{"formula": "Al₃CoMn₂", "sg": "P4/mmm, tetragonal", "xc": "phonons alone in PBEsol, with the spins held in order, at 300 K", "remark": "relaxed again to a c axis 7% shorter than its try's", "electron-phonon resistivity ρe-ph at T = 300 K [micro-ohm cm]": 20.00, "phonon-limited electron mean free path at 300 K [nm]": 10.5}